r2SCAN meta-GGA gives dimolybdenum carbide (R-3m) an interband ε2 (0.5 eV) of 40, an interband ε2 (0.75 eV) of 32, an interband ε2 (1 eV) of 28, an interband ε2 (1.25 eV) of 24, an interband ε2 (1.5 eV) of 29 and an interband ε2 (2 eV) of 16.